First-principles data

Task: estimate the r2SCAN result for HfTeO5 (C2/c) (at 300 K).
Answer: κ_lat (a axis) 18 W/m·K, lattice thermal conductivity along the b axis 9.4 W/m·K and κ_lat (c axis) 8.1 W/m·K

Q: What does r2SCAN give for Sr2MnS3 (Pnma) (at 300 K)?
A: The κ_lat (a axis) is 1.9 W/m·K, the lattice thermal conductivity along the b axis is 3.0 W/m·K and the κ_lat (c axis) is 1.4 W/m·K.